Simulation summary

compound & space group & functional & result \\
\hline
Sr3Pd2As3 & Cmcm & r2SCAN+rVV10 & nearest neighbours (As–As) 2.49 Å; nearest neighbours (Pd–As) 2.52 Å; nearest neighbours (Sr–Pd) 3.11 Å; nearest neighbours (Sr–As) 3.13 Å \\
tetragonal Ti$_{3}$Cu$_{4}$Zn & No. 123 & r²SCAN & nearest neighbours (Cu–Zn) 2.56 Å; nearest neighbours (Ti–Cu) 2.56 Å \\